Simulation summary

trigonal KPrSnTe₃ (P3m1) by hybrid DFT (HSE06) (remark: 4f levels left out) → computed VBM–CBM gap 1.35 eV
Sc2TiO (P63/mmc) by OFR2 → computed VBM–CBM gap 0.00 eV
Sr2MnTiO5 (Ima2) by r2SCAN+U → hole effective mass along [001] 2.9 m₀, a-axis hole mass mh,a 15 m₀
tetragonal AlHfMg₂ (P4/mmm) by MACE-MPA-0 (machine-learned potential) → average volume per atom 19.9 Å³ per atom
monoclinic MnRu₂ (C2/m) by DFT (r2SCAN) → product of resistivity and electron mean free path along the least favourable axis 19.7 ×10⁻¹⁶ Ω m²
monoclinic MgSe₃Zn₂ (Cc), excess electron self-trapped as a small polaron by DFT (r2SCAN) (remark: no self-trapped carrier was found) → self-trapping energy 0.00 eV
tetragonal Be₂K₂Na₄O₅ (P4₂/mnm) by diffusion Monte Carlo on cohesion (with LDA's fixed nodes) → DMC atomization energy per atom 4.03 eV/atom
Cs3Rb2AuBi2 (R-3m) by PET-OMAD-S (machine-learned potential) → Hill shear modulus 5.66 GPa, polycrystalline Young's modulus (Hill) 14.82 GPa, second-order elastic constant C11 24.68 GPa, second-order elastic constant C12 10.47 GPa, second-order elastic constant C13 3.50 GPa, second-order elastic constant C33 31.96 GPa